r2SCAN gives K7GdO5 (P1, #1) a unit cell volume of 279.9 Å³ and a number of formula units Z of 1.
r2SCAN predicts that ScZr9In2 (P4/mmm) has a volume of the unit cell of 272.6 Å³, a number of atoms in the cell of 12 and a volume per atom of 22.72 Å³.
PBEsol gives Ag3Zn6Ga2BO12 (I222, #23) a volume of the unit cell of 565.8 Å³, a number of formula units Z of 2 and a volume per atom of 11.79 Å³.
PBEsol+D3(BJ) predicts that RbAu3Te2 (P-3m1, #164) (remark: doubtful: it relaxed to a cell whose proportions differ from the given one's by over 8%) has a volume of the conventional unit cell (Z = 1) of 168.4 Å³.
PET-OMAD-S (machine-learned potential) predicts that GeBiInTe4 (I-4m2, #119) has a unit-cell volume of 429.4 Å³ and a number of atoms in the cell of 14.
r2SCAN+rVV10 predicts that BiSc3Te2 (Immm, #71) has a conventional cell volume of 309.1 Å³ and a number of atoms in the cell of 12.
PET-OMat-S (machine-learned potential) predicts that RuNi2Al6 (P-3m1, #164) has a cell volume V of 142.0 Å³ and a number of atoms in the cell of 9.
HSEsol predicts that Mg4B6O13 (I-43m, #217) has a unit cell volume of 410.8 Å³, a number of atoms in the cell of 46 and a volume per atom of 8.930 Å³.
r2SCAN+rVV10 predicts that BiScS2 (P3m1, #156) has a volume of the conventional unit cell of 94.72 Å³ and a number of atoms in the cell of 4.
HSE06 gives VPdNi (P-6m2, #187) a unit cell volume of 38.06 Å³ and a number of atoms in the cell of 3.
PBEsol predicts that ScPO4 (Cmcm, #63) has a unit-cell volume of 282.6 Å³, a number of formula units Z of 4 and a volume per atom of 11.77 Å³.
PBE gives CdHgSe2 (P-4m2, #115) a unit cell volume (4 atoms) of 121.3 Å³ and a volume per atom of 30.33 Å³.
r2SCAN+D3(BJ)-ATM gives MgCdZnMoO6 (R3, #146) a conventional cell volume (hexagonal axes, Z = 3) of 333.3 Å³.
r2SCAN predicts that MoRuNiSi3 (R3m, #160) has a volume of the unit cell (hexagonal axes) of 263.1 Å³ and a number of formula units Z of 3.
r2SCAN gives Co3Cu5 (R-3m, #166) a conventional cell volume (hexagonal axes, 24 atoms) of 270.7 Å³.
AM05 gives TiHf2NbO8 (C2/m, #12) (remark: doubtful) a unit cell volume (24 atoms) of 282.7 Å³.